Simulation summary

* SrMg3 intermetallic in R-3m: DFT (r2SCAN) nearest-neighbour Mg–Mg distance 3.10 Å, shortest Sr–Mg bond length 3.67 Å
* PbMo2O5(SeO3)2 in P-1: hybrid DFT (HSE06) ε_inf 4.05, refractive index 2.01, optical birefringence 0.327, electronic zero-frequency reflectivity R(0) 0.113, αe 28.0 Å³ per formula unit
* WMoNiB2 in Imm2: DFT (r2SCAN) average Bader volume of W 12.9 Å^3, average Bader volume of Mo 12.2 Å^3, average Bader volume of Ni 9.9 Å^3, average Bader volume of B 8.0 Å^3
* neodymium copper sulfide NdCuS2 in P21/c, H in an interstitial position (H_i): r²SCAN with HSE06 band edges full width at half maximum of the emission band at 300 K for hole capture at charge -1 0.30 eV
* SrAg3Ga3 intermetallic in R-3m: DFT (r2SCAN) imaginary part of the dielectric constant due to interband transitions at 0.5 eV 108, imaginary part of the dielectric constant due to interband transitions at 0.75 eV 60, imaginary part of the dielectric constant due to interband transitions at 1 eV 56, imaginary part of the dielectric constant due to interband transitions at 1.25 eV 41, imaginary part of the dielectric constant due to interband transitions at 1.5 eV 33, imaginary part of the dielectric constant due to interband transitions at 2 eV 23
* barium strontium telluride BaSr2Te3 in Immm: r²SCAN and r²SCAN+rVV10 frequency of the highest polar LO mode 160 cm^-1
* Au(111) on TiSi2(001) (C54 structure): r²SCAN+rVV10 work of separation W_sep 2.62 J/m^2, adhesion work (no more than twice the surface energy of the metal) 2.45 J/m^2, contact angle 0 degrees, interfacial distance 2.18 Å
* Li2GeO3 in Cmc21: DFT (r2SCAN) (remark: signs depend on the cell's orientation) d15 coefficient -3.4 pC/N, d24 coefficient -4.0 pC/N, d31 coefficient -4.1 pC/N, d32 coefficient -5.7 pC/N, d33 coefficient 11.1 pC/N
* C2/c GdNbO4(22-1) on a C2/c BiO2(111) substrate: r²SCAN+rVV10 work of separation W_sep 1.66 J/m^2, shortest nearest-neighbour distance across the interface 2.13 Å, interfacial dipole energy -0.66 eV
* P-3m1 ZrSe2(0001) on a P42/mnm CoF2(100) substrate: r²SCAN+rVV10 work of separation W_sep 0.26 J/m^2, shortest nearest-neighbour distance across the interface 3.07 Å, interfacial dipole energy -0.23 eV
* Mn2Pt9Bi intermetallic in P4/mmm: DFT (r2SCAN) N(EF) 0.64 per eV per atom
* PrMg2Ni9 intermetallic in R-3m: DFT (r2SCAN) Pr 5d partial density of states at the Fermi level per eV per Pr atom 0.31, Ni 3d partial density of states at the Fermi level per eV per Ni atom 0.72
* CoPd12Cu6 intermetallic in R-3: DFT (r2SCAN) E_f -0.06 eV/atom
* SrMgPd2Ga intermetallic in I-4m2: DFT (r2SCAN) average Bader volume of Sr 19.2 Å^3, average Bader volume of Mg 6.7 Å^3, average Bader volume of Pd 29.3 Å^3, average Bader volume of Ga 20.0 Å^3
* SrAg2Ga2 intermetallic in I4/mmm: DFT (r2SCAN) volume-normalised absorption cross-section of a small spherical particle in water over 400–700 nm 26 μm²/μm³, volume-normalised absorption cross-section of a small spherical particle in water over 700–1350 nm 3.0 μm²/μm³
* mercury cadmium oxide HgCd4O5 in C2/m: r²SCAN + spin-orbit coupling (remark: The undoped crystal's own electrons and holes change the coefficient by 10 μV/K or more up to 10²¹ per cm³ at 300 K, up to 10²¹ at 600 K and up to 10²¹ at 900 K, and the second set's often at heavier doping and lower temperature too. Those values hang on the overlap, and on giving electrons and holes the same relaxation time. r2SCAN can close a real gap) intrinsic Seebeck coefficient along the direction of highest electrical conductivity at 300 K 45 μV/K, intrinsic Seebeck coefficient along the direction of highest electrical conductivity at 600 K 37 μV/K, intrinsic Seebeck coefficient along the direction of highest electrical conductivity at 900 K 23 μV/K, Seebeck coeff. (intrinsic, 2nd most conductive direction, 300 K) 32 μV/K, Seebeck coeff. (intrinsic, 2nd most conductive direction, 600 K) 29 μV/K, Seebeck coeff. (intrinsic, 2nd most conductive direction, 900 K) 18 μV/K
* Pm-3m YZn(100) on an I41/a ZrGeO4(001) substrate: r²SCAN+rVV10 shortest nearest-neighbour distance across the interface 2.31 Å, interfacial dipole energy -0.521 eV
* manganese titanium germanide Mn2TiGe in Fm-3m: DFT (r2SCAN) total magnetic moment per atom 1.20 μ_B/atom
* ScTiIrO6 in P-31c: DFT (r2SCAN) (remark: has imaginary modes) minimum phonon frequency (negative if imaginary) -174 cm^-1
* C4H12AlN in P21/c: r²SCAN+rVV10 elastic tensor component C44 1.8 GPa, elastic tensor component C55 5.6 GPa, elastic tensor component C66 5.8 GPa, elastic tensor component C15 2.0 GPa, elastic tensor component C25 -0.9 GPa, elastic tensor component C35 2.9 GPa
* LiNpICl4 in C2/m: r²SCAN+U formation energy relative to the convex hull 124 meV/atom, crystal density 3.41 g/cm³
* IrGa2 intermetallic in Cmcm: r²SCAN + spin-orbit coupling (remark: The undoped crystal's own electrons and holes change the coefficient by 10 μV/K or more up to 10²¹ per cm³ at 300 K, up to 10²¹ at 600 K and up to 10²¹ at 900 K, and the second set's often at heavier doping and lower temperature too. Those values hang on the overlap, and on giving electrons and holes the same relaxation time. HSE06 gives these bands no gap) intrinsic S at T = 300 K (DOS scattering model) 1 μV/K, intrinsic S at T = 600 K (DOS scattering model) 4 μV/K, intrinsic S at T = 900 K (DOS scattering model) 8 μV/K
* barium strontium palladium arsenide BaSrPd2As2 in P-3m1: r²SCAN+rVV10 CIE L* 68, a* value 11, CIE 1976 b* coordinate -6, C* 13
* lutetium iridium oxide Lu2Ir2O7 in Fd-3m: DFT (r2SCAN) total magnetic moment per atom 0.18 μ_B/atom